Calculated properties

Ga2AgRbCl8 [P-3] / r2SCAN+rVV10 / 4p-projected electron count per Rb site in the occupied bands: 6.0 / centroid of the occupied Rb 4p PDOS (E_VBM = 0): -9.55 eV / 4d-projected electron count per Ag site in the occupied bands: 9.9 / centroid of the occupied Ag 4d PDOS (E_VBM = 0): -1.40 eV / 4s-projected electron count per Ga site in the occupied bands: 0.9 / centroid of the occupied Ga 4s PDOS (E_VBM = 0): -8.59 eV
CaSrSi [P4/nmm] / r2SCAN / 3p-projected electron count per Si site in the occupied bands: 4.5 / centroid of the occupied Si 3p PDOS (E_VBM = 0): -0.64 eV
ordered CsGa0.5Al0.5Se2 [C2] / r2SCAN+rVV10 / 5p-projected electron count per Cs site in the occupied bands: 6.0 / centroid of the occupied Cs 5p PDOS (E_VBM = 0): -7.88 eV / 4s-projected electron count per Ga site in the occupied bands: 1.0 / centroid of the occupied Ga 4s PDOS (E_VBM = 0): -6.64 eV / 4p-projected electron count per Ga site in the occupied bands: 1.8 / 3p-projected electron count per Al site in the occupied bands: 1.7
C13H14FNO7S [P21] / r2SCAN+rVV10 / 2p-projected electron count per N site in the occupied bands: 3.9 / centroid of the occupied N 2p PDOS (E_VBM = 0): -7.64 eV / 3p-projected electron count per S site in the occupied bands: 1.5 / centroid of the occupied S 3p PDOS (E_VBM = 0): -6.95 eV / 2p-projected electron count per F site in the occupied bands: 5.3 / centroid of the occupied F 2p PDOS (E_VBM = 0): -5.55 eV
Pt6AuB3 [P1] / r2SCAN / 5d-projected electron count per Pt site in the occupied bands: 8.9 / band center ε_5d − E_F of occupied Pt states: -3.88 eV / 5d-projected electron count per Au site in the occupied bands: 9.7 / band center ε_5d − E_F of occupied Au states: -4.17 eV / 2p-projected electron count per B site in the occupied bands: 2.4 / band center ε_2p − E_F of occupied B states: -5.39 eV
Ti2CoS4 [Fd-3m] / r2SCAN / 3d-projected electron count per Co site in the occupied bands: 7.5 / band center ε_3d − E_F of occupied Co states: -2.80 eV / 3d-projected electron count per Ti site in the occupied bands: 2.7 / band center ε_3d − E_F of occupied Ti states: -2.92 eV / 3p-projected electron count per S site in the occupied bands: 4.7 / band center ε_3p − E_F of occupied S states: -4.10 eV
K3Pb2PaO6 [P-3m1] / r2SCAN / 3p-projected electron count per K site in the occupied bands: 6.0 / centroid of the occupied K 3p PDOS (E_VBM = 0): -12.43 eV / 6s-projected electron count per Pb site in the occupied bands: 1.6 / centroid of the occupied Pb 6s PDOS (E_VBM = 0): -6.01 eV / 6p-projected electron count per Pb site in the occupied bands: 1.3 / centroid of the occupied Pb 6p PDOS (E_VBM = 0): -2.11 eV
Ni8B2As [C2/m] / r2SCAN / 3d-projected electron count per Ni site in the occupied bands: 8.8 / band center ε_3d − E_F of occupied Ni states: -2.11 eV / 2p-projected electron count per B site in the occupied bands: 2.8 / band center ε_2p − E_F of occupied B states: -4.79 eV / 4s-projected electron count per As site in the occupied bands: 1.6 / band center ε_4s − E_F of occupied As states: -12.74 eV
GaYBa2S5 [P-1] / r2SCAN+rVV10 / 3p-projected electron count per S site in the occupied bands: 5.0 / centroid of the occupied S 3p PDOS (E_VBM = 0): -1.60 eV
Rh4RuV [Cmmm] / r2SCAN / 3d-projected electron count per V site in the occupied bands: 3.7 / band center ε_3d − E_F of occupied V states: -2.23 eV / 4d-projected electron count per Ru site in the occupied bands: 7.2 / band center ε_4d − E_F of occupied Ru states: -2.93 eV / 4d-projected electron count per Rh site in the occupied bands: 8.2 / band center ε_4d − E_F of occupied Rh states: -2.96 eV
PtMgY [Pnma] / r2SCAN / 4d-projected electron count per Y site in the occupied bands: 2.2 / band center ε_4d − E_F of occupied Y states: -2.53 eV / 5d-projected electron count per Pt site in the occupied bands: 9.2 / band center ε_5d − E_F of occupied Pt states: -3.58 eV
PaMg2N3 [Immm] / r2SCAN / 6d-projected electron count per Pa site in the occupied bands: 2.1 / centroid of the occupied Pa 6d PDOS (E_VBM = 0): -3.46 eV / 5f-projected electron count per Pa site in the occupied bands: 1.7 / centroid of the occupied Pa 5f PDOS (E_VBM = 0): -1.88 eV / 2p-projected electron count per N site in the occupied bands: 4.3 / centroid of the occupied N 2p PDOS (E_VBM = 0): -2.34 eV
YCeCl5 [P21/m] / r2SCAN+U / 5d-projected electron count per Ce site in the occupied bands: 1.4 / centroid of the occupied Ce 5d PDOS (E_VBM = 0): -4.89 eV / 4f-projected electron count per Ce site in the occupied bands: 1.3 / centroid of the occupied Ce 4f PDOS (E_VBM = 0): -1.08 eV / 4d-projected electron count per Y site in the occupied bands: 1.5 / centroid of the occupied Y 4d PDOS (E_VBM = 0): -4.50 eV
Ni2Sc6Sb [Immm] / r2SCAN / 5p-projected electron count per Sb site in the occupied bands: 4.0 / band center ε_5p − E_F of occupied Sb states: -3.71 eV
AlAu2Ca2 [C2/m] / r2SCAN / 5d-projected electron count per Au site in the occupied bands: 9.7 / band center ε_5d − E_F of occupied Au states: -5.05 eV / 3p-projected electron count per Al site in the occupied bands: 2.7 / band center ε_3p − E_F of occupied Al states: -2.86 eV
HgLiPS4 [I-4] / r2SCAN / 5d-projected electron count per Hg site in the occupied bands: 9.9 / centroid of the occupied Hg 5d PDOS (E_VBM = 0): -6.13 eV / 3p-projected electron count per P site in the occupied bands: 2.8 / 3p-projected electron count per S site in the occupied bands: 4.7 / centroid of the occupied S 3p PDOS (E_VBM = 0): -2.31 eV
GeTeSe [Pmm2] / r2SCAN+rVV10 / 4s-projected electron count per Ge site in the occupied bands: 1.4 / band center ε_4s − E_F of occupied Ge states: -10.06 eV / 4p-projected electron count per Ge site in the occupied bands: 2.4 / 5s-projected electron count per Te site in the occupied bands: 1.8 / band center ε_5s − E_F of occupied Te states: -11.56 eV / 5p-projected electron count per Te site in the occupied bands: 4.1
Cu5S4 [I-42m] / r2SCAN / 3d-projected electron count per Cu site in the occupied bands: 9.6 / band center ε_3d − E_F of occupied Cu states: -2.63 eV / 3p-projected electron count per S site in the occupied bands: 4.9 / band center ε_3p − E_F of occupied S states: -3.95 eV
InF2 [C2/c] / r2SCAN / 5s-projected electron count per In site in the occupied bands: 1.1 / centroid of the occupied In 5s PDOS (E_VBM = 0): -3.03 eV / 5p-projected electron count per In site in the occupied bands: 0.5 / centroid of the occupied In 5p PDOS (E_VBM = 0): -5.15 eV / 2p-projected electron count per F site in the occupied bands: 5.5 / centroid of the occupied F 2p PDOS (E_VBM = 0): -5.23 eV
ZnLa8Si2 [C2/m] / r2SCAN / 3p-projected electron count per Si site in the occupied bands: 2.8 / band center ε_3p − E_F of occupied Si states: -2.08 eV
Ba2PuO5 [C2/c] / r2SCAN+U / 2p-projected electron count per O site in the occupied bands: 4.8 / centroid of the occupied O 2p PDOS (E_VBM = 0): -2.41 eV
Sc6AsSe3 [P21/m] / r2SCAN / 4p-projected electron count per Se site in the occupied bands: 4.7 / band center ε_4p − E_F of occupied Se states: -5.08 eV
HfSc2Sr3As6 [C2/m] / r2SCAN+rVV10 / 3d-projected electron count per Sc site in the occupied bands: 1.7 / 5d-projected electron count per Hf site in the occupied bands: 2.7 / 4s-projected electron count per As site in the occupied bands: 1.7 / band center ε_4s − E_F of occupied As states: -9.71 eV / 4p-projected electron count per As site in the occupied bands: 4.3 / band center ε_4p − E_F of occupied As states: -1.59 eV
Pr2MgPdO6 [P21/c] / r2SCAN / 5d-projected electron count per Pr site in the occupied bands: 1.2 / centroid of the occupied Pr 5d PDOS (E_VBM = 0): -2.78 eV / 4d-projected electron count per Pd site in the occupied bands: 7.8 / centroid of the occupied Pd 4d PDOS (E_VBM = 0): -3.70 eV / 2p-projected electron count per O site in the occupied bands: 5.0 / centroid of the occupied O 2p PDOS (E_VBM = 0): -2.34 eV
RhCaNaCl6 [P-31c] / r2SCAN+rVV10 / 4d-projected electron count per Rh site in the occupied bands: 7.6 / centroid of the occupied Rh 4d PDOS (E_VBM = 0): -2.00 eV / 3p-projected electron count per Cl site in the occupied bands: 5.5 / centroid of the occupied Cl 3p PDOS (E_VBM = 0): -2.45 eV
BaCdSe2O8 [R-3] / r2SCAN / 2p-projected electron count per O site in the occupied bands: 4.9 / centroid of the occupied O 2p PDOS (E_VBM = 0): -1.96 eV
PdGeRuO6 [P42nm] / r2SCAN / 4d-projected electron count per Ru site in the occupied bands: 5.8 / centroid of the occupied Ru 4d PDOS (E_VBM = 0): -3.38 eV / 2p-projected electron count per O site in the occupied bands: 4.9 / centroid of the occupied O 2p PDOS (E_VBM = 0): -4.24 eV
C16H10N4O4PbS2 [P2/c] / r2SCAN+rVV10 / 6s-projected electron count per Pb site in the occupied bands: 1.9 / centroid of the occupied Pb 6s PDOS (E_VBM = 0): -6.21 eV / 6p-projected electron count per Pb site in the occupied bands: 1.0 / centroid of the occupied Pb 6p PDOS (E_VBM = 0): -3.31 eV / 2p-projected electron count per C site in the occupied bands: 2.6 / centroid of the occupied C 2p PDOS (E_VBM = 0): -5.36 eV
PtAuSn2 [Pmmn] / r2SCAN / 5p-projected electron count per Sn site in the occupied bands: 2.5 / band center ε_5p − E_F of occupied Sn states: -3.63 eV
Y4SnBi2 [I-42d] / r2SCAN+rVV10 / 4d-projected electron count per Y site in the occupied bands: 2.1 / band center ε_4d − E_F of occupied Y states: -2.14 eV / 5s-projected electron count per Sn site in the occupied bands: 1.3 / band center ε_5s − E_F of occupied Sn states: -7.64 eV / 5p-projected electron count per Sn site in the occupied bands: 3.2 / band center ε_5p − E_F of occupied Sn states: -2.10 eV
InBa4Te5 [I4] / r2SCAN+rVV10 / 5p-projected electron count per Ba site in the occupied bands: 6.0 / centroid of the occupied Ba 5p PDOS (E_VBM = 0): -13.24 eV / 5s-projected electron count per In site in the occupied bands: 1.5 / centroid of the occupied In 5s PDOS (E_VBM = 0): -4.09 eV / 5p-projected electron count per In site in the occupied bands: 1.5 / 5s-projected electron count per Te site in the occupied bands: 1.8
VSiAs [P4/nmm] / r2SCAN / 4p-projected electron count per As site in the occupied bands: 3.5 / band center ε_4p − E_F of occupied As states: -3.90 eV